Compound & Space group & Case & Theory & Remark & ΔE_f [eV per atom] \\
\hline
Fe5Co2Pd & I-4m2 & - & DFT (r2SCAN) & doubtful: it includes the strain energy of another functional's geometry & -0.03 \\
Ni4SnBiSb2 & Pmm2 & 2 + 2 superlattice & PET-OMat-S (machine-learned potential) & - & -0.08 \\